Q: What does r2SCAN meta-GGA give for ScHfZrIn (P4/nmm)?
A: The density of states at the Fermi level with spin-orbit coupling is 0.87 per eV per atom.

Task: estimate the r²SCAN+rVV10 result for the neutral point defect Au$_\text{Sr}$ in tetragonal Sr$_{2}$CoAuN (#123) (30-atom cell, from the pure elements) (remark: doubtful: it includes the strain energy of another functional's geometry).
Answer: formation energy E$_{f}$ 2.69 eV